Computed values

Q: What does DFT-r2SCAN give for CsHS2O7 (space group P-1)?
A: The vibrational free energy (50 K) is 108 meV/atom, the vibrational free energy (100 K) is 105 meV/atom, the vibrational free energy (200 K) is 91 meV/atom, the vibrational free energy (298 K) is 72 meV/atom, the vibrational free energy (600 K) is -18 meV/atom and the vibrational free energy (1000 K) is -185 meV/atom.